Computed values

formula	space group	system	method	remark	result
Ru₂Y₅	C2/c, #15	-	r2SCAN	-	plasma energy ħω_p 1.8 eV; RMS Fermi speed 0.21 ×10⁶ m/s; total density of states at EF (spin up + spin down) 0.75 per eV per atom; Eliashberg coupling constant λ 0.50; electron–phonon transport coupling constant λtr 0.49; phonon energy at which the cumulative transport electron-phonon coupling reaches half its total 11 meV
ZnCu₂SiSeS₃	Cm, #8	at 600 K	r2SCAN	-	ω at 50% κph accumulation (100 nm grains) 47 1/cm; ω at 90% κph accumulation (100 nm grains) 87 1/cm
WSnCu₆S₈	P4̄m2, #115	-	r2SCAN	-	electron occupation of the 3d subshell per copper atom 9.7; barycentre of the filled part of the Cu 3d band referenced to the Fermi energy -2.17 eV; electron occupation of the 5s subshell per tin atom 1.2; barycentre of the filled part of the Sn 5s band referenced to the Fermi energy -8.89 eV; electron occupation of the 5p subshell per tin atom 2.0; electron occupation of the 5d subshell per tungsten atom 4.7
MoVFeO₇	P1̄, #2	-	r2SCAN+U+rVV10	-	lowest optic-mode frequency ω_opt,min 58 1/cm
Ni₂La₃Si₇	Cmmm, #65	-	r2SCAN	-	principal component of the electric field gradient at the nickel site 1.40 ×10²¹ V/m²; electric field gradient asymmetry η at the nickel nucleus 0.77; magnitude of CQ(Ni) 5.48 MHz; highest Ni NQR frequency 3.00 MHz
CdCsAsS₃	P2₁/c, #14	-	r2SCAN+rVV10 shifted to the HSE06 gap	-	refractive index at 589 nm normal to the bc plane 2.15; refractive index along the c axis at 589 nm 2.35; refractive index nb at 589 nm 2.35
Cu₅Pt₄Ge	P1̄, #2	V_Pt[0] (next to 7 Cu, 2 Ge and 3 Pt), 30-atom cell	HISS	-	average DOS within approximately ±0.4 eV of the Fermi level 0.218 states/eV per atom
NbNiCuIn	F-43m	-	r2SCAN	-	unscreened intraband plasma energy 4.11 eV; lowest bulk plasmon energy 14.13 eV; αs (opaque sample) 49 %; daylight transmittance of a 10 nm film 21 %; mean imaginary dielectric constant ε₂ due to interband transitions at wavelengths of 800 to 2500 nm 21
Pd₇V₂Te₂	Amm2, #38	-	PBEsol	-	ρ 9.82 g cm⁻³; decomposition energy (negative if stable) 66 meV/atom; electronic DOS g(EF) 0.79 per eV per atom
PtMgLa₂O₆	P2₁/c, #14	hole self-trapping	r2SCAN	-	polaron self-trapping energy 0.34 eV; level energy relative to the VBM (E − E_VBM) 0.99 eV; strain energy of the distorted lattice 0.65 eV; hopping barrier 0.13 eV
Ca2Rh2ZnAl	Ibam	-	r2SCAN	-	electron occupation of the 4d subshell per rhodium atom 8.9; barycentre of the filled part of the Rh 4d band referenced to the Fermi energy -2.20 eV; electron occupation of the 3d subshell per zinc atom 10; barycentre of the filled part of the Zn 3d band referenced to the Fermi energy -7.16 eV; electron occupation of the 3p subshell per aluminum atom 2.2; barycentre of the filled part of the Al 3p band referenced to the Fermi energy -3.57 eV
MnSrBaS₃	Pnma, #62	-	HSE06	-	calculated minimum direct band gap 2.77 eV
Ge₃P₄	P31c, #159	-	PET-MAD-S 1.6 (machine-learned potential)	-	average volume per atom 22 Å3/atom
Zn7P10	Fdd2	Ge on P's site, site 16b at 0.05 0.37 0.6, in the growth that favours it most	r2SCAN with HSE06 band edges	-	defect formation energy at mid-gap 0.58 eV
Pd2AuAgSn4	P-3m1	+1% uniaxial strain along [0001]	r2SCAN	-	average DOS within approximately ±0.2 eV of the Fermi level 0.346 states/eV per atom; uniaxial stress σ (positive in tension) 0.852 GPa
VTi₈Sb₂	Immm, #71	-	r2SCAN	-	magnetic moment per atom 0.0 Bohr magnetons per atom
BeBa₃N₂S	P4/mmm, #123	-	HSE06	-	lowest zone-center optical phonon frequency (negative if imaginary) -119.5 1/cm
Pt₂RaO₆	P3̄1m, #162	-	r2SCAN	-	magnetic moment per atom 0.0 Bohr magnetons per atom
amorphous HfAl2O5	-	Bi on Al's site, mean over sites	r2SCAN	the same calculation in HSE06 failed its lab check; a learned potential made the glass	E(2+/+) - E_VBM 0.87 eV; E(+/0) - E_VBM 0.86 eV; acceptor ionization energy (0/−) 3.69 eV; E(2+/0) - E_VBM 0.86 eV
CuSrSb₂	P4/nmm, #129	-	OFR2	-	average DOS within approximately ±0.2 eV of the Fermi level 0.464 states/eV per atom
(011) Sc₃GeS₂ surface	Immm, #71	Sc-terminated, with Ge beneath	r2SCAN	-	electron work function 3.1 eV
Na3SmMn3O3(AsO4)3	P63/m	-	r2SCAN+U	-	Mn local moment (4f moments not included) 3.34 Bohr magnetons
LiBa2PtO6	Fm-3m	Pd substituting for Pt, 1 in 4	r2SCAN	doubtful: two programs disagree under PBEsol	substitution energy E_sub 1.8 eV
ZnGaInO₄	P2/m, #10	V_Ga, an ordered alloy	HSE06	v_Ga can rearrange into a lower defect	magnetic moment (q = -3) 0 Bohr magnetons
AgCu₄Pd₃	I4/mmm, #139	-	r2SCAN	-	nearest-neighbour Pd–Cu distance 2.57 angstrom; nearest-neighbour Cu–Ag distance 2.61 angstrom
Al0.5Ga0.5As0.625Sb0.375/AlAs0.6875Sb0.3125 on InP(110)	-	-	HSE06 with spin–orbit coupling	-	conduction band offset (second layer relative to the first layer) 0.005 eV; valence band offset (first layer relative to the second layer) 0.243 eV; calculated band gap Eg of the first layer 1.338 eV; calculated band gap Eg of the second layer 1.586 eV
CoLiSbO₄	Imma, #74	-	HSE06	-	calculated minimum direct band gap 2.90 eV
Sc4NiPd	F-43m	-	r2SCAN	-	reflectivity for light of wavelength 450 nm 57 %; reflectivity for light of wavelength 550 nm 59 %; reflectivity for light of wavelength 633 nm 53 %; reflectivity for light of wavelength 650 nm 53 %
Rh₄Sb₄SeS₃	R3, #146	-	HSE06	-	calculated direct band gap 1.771 eV; hole effective mass (harmonic mean over directions) 0.341 m_e
AuPtSr₅	P2₁/m, #11	-	r2SCAN	-	bulk modulus K 20 GPa
Ag3Sn	Fm-3m	(111) surface, ending in half a plane of Ag over Ag and Sn	r2SCAN	-	azimuthally averaged tensile surface stress 0.3 N/m
MgCa₂BaSi₂O₈	P3̄, #147	N_O, site 6g at 0.12 0.35 0.68, in the growth that favours it most	r2SCAN with HSE06 band edges	-	formation energy at the VBM for charge state +1 0.94 eV; formation energy at the VBM for charge state 0 2.29 eV; formation energy at the VBM for charge state -1 4.88 eV